## BiSbSeTe₂ in Cm
r2SCAN+D3(BJ) results
volume of the unit cell: 637.2 Å³
number of formula units Z: 4